{"compound": "NaCs3S", "space_group": "Pm-3m, #221", "method": "DFT-HSE06", "unit cell volume (Z = 1) [Å³]": 322.1}
{"compound": "Y2TiN2", "space_group": "P-3m1", "method": "DFT-r2SCAN", "cell volume [Å³]": 78.75, "number of atoms in the cell": 5, "volume per atom [Å³]": 15.75}
{"compound": "MnGe2", "space_group": "I4/mcm, #140", "method": "CHGNet 0.3.0 (machine-learned potential)", "unit cell volume (Z = 4) [Å³]": 174.0, "volume per atom [Å³]": 14.50}
{"compound": "W4ZrY7N16", "space_group": "R-3m, #166", "method": "DFT-r2SCAN", "conventional cell volume (hexagonal axes) [Å³]": 1178, "number of formula units Z": 3}
{"compound": "ordered InP0.4As0.4Sb0.2", "space_group": "Imm2, #44", "method": "DFT-PBEsol", "unit cell volume (20 atoms) [Å³]": 565.5, "volume per atom [Å³]": 28.27}
{"compound": "CoFeCrSi", "space_group": "F-43m, #216", "method": "PET-OMat-S (machine-learned potential)", "volume of the unit cell [Å³]": 176.2, "number of atoms in the cell": 16, "volume per atom [Å³]": 11.01}
{"compound": "NbNaS3", "space_group": "Amm2, #38", "method": "DFT-PBEsol", "unit cell volume (Z = 2) [Å³]": 220.4, "volume per atom [Å³]": 22.04}
{"compound": "AgMo", "space_group": "P21/m, #11", "method": "DFT-PBEsol", "unit-cell volume (Z = 2) [Å³]": 63.95}
{"compound": "Ba13W10O39", "space_group": "R-3m", "method": "DFT-r2SCAN", "cell volume (hexagonal axes, 186 atoms) [Å³]": 2582}
{"compound": "Zn2Cu2SrBa", "space_group": "P-3m1, #164", "method": "DFT-PBEsol", "cell volume V [Å³]": 143.2, "number of formula units Z": 1}
{"compound": "Al5Cu2IrRu", "space_group": "Pmm2, #25", "method": "PET-OMat-S (machine-learned potential)", "unit-cell volume [Å³]": 149.2, "number of formula units Z": 1, "volume per atom [Å³]": 16.57}
{"compound": "Y2CBr2", "space_group": "R-3m, #166", "method": "rVV10", "unit cell volume (hexagonal axes) [Å³]": 359.3, "number of formula units Z": 3}